Ga3Zn7 (space group P-1) | DFT (r2SCAN) | absorption of a small sphere in water (400 to 700 nm): 6.0 μm²/μm³ | absorption of a small sphere in water (700 to 1350 nm): 2.0 μm²/μm³
SrCaMg2Sn2 (space group P-3m1) | DFT (r2SCAN) | absorption of a small sphere in water (400 to 700 nm): 13 μm²/μm³ | absorption of a small sphere in water (700 to 1350 nm): 1.8 μm²/μm³
IrMnNi6 (space group P4/mmm) | DFT (r2SCAN) | absorption of a small sphere in water (400 to 700 nm): 12 μm²/μm³ | absorption of a small sphere in water (700 to 1350 nm): 3.4 μm²/μm³
Sr2FeRhO6 (space group R-3) | r2SCAN+U | absorption of a small sphere in water (400 to 700 nm): 9.6 μm²/μm³ | absorption of a small sphere in water (700 to 1350 nm): 6.0 μm²/μm³
CuGa6Pd2 (space group P-3m1) | DFT (r2SCAN) | absorption of a small sphere in water (400 to 700 nm): 14 μm²/μm³ | absorption of a small sphere in water (700 to 1350 nm): 2.4 μm²/μm³
Hf6NiTe2 (space group P-62m) | DFT (r2SCAN) | absorption of a small sphere in water (400 to 700 nm): 14 μm²/μm³ | absorption of a small sphere in water (700 to 1350 nm): 4.3 μm²/μm³
LaMg3Zn3 (space group P6_3/m) | DFT (r2SCAN) | absorption of a small sphere in water (400 to 700 nm): 13 μm²/μm³ | absorption of a small sphere in water (700 to 1350 nm): 3.4 μm²/μm³
CuMg2Se3 (space group P6_3/mcm) | DFT (r2SCAN) | absorption of a small sphere in water (400 to 700 nm): 6.6 μm²/μm³ | absorption of a small sphere in water (700 to 1350 nm): 24 μm²/μm³
CuSn8Y4 (space group Pmm2) | DFT (r2SCAN) | absorption of a small sphere in water (400 to 700 nm): 15 μm²/μm³ | absorption of a small sphere in water (700 to 1350 nm): 5.2 μm²/μm³
CoGaNiTi (space group F-43m) | DFT (r2SCAN) | absorption of a small sphere in water (400 to 700 nm): 8.8 μm²/μm³ | absorption of a small sphere in water (700 to 1350 nm): 2.9 μm²/μm³
Al2C3N3Ti8 (space group P-3m1) | DFT (r2SCAN) | absorption of a small sphere in water (400 to 700 nm): 15 μm²/μm³ | absorption of a small sphere in water (700 to 1350 nm): 4.5 μm²/μm³
Cu2GePd (space group I-4m2) | DFT (r2SCAN) | absorption of a small sphere in water (400 to 700 nm): 21 μm²/μm³ | absorption of a small sphere in water (700 to 1350 nm): 5.0 μm²/μm³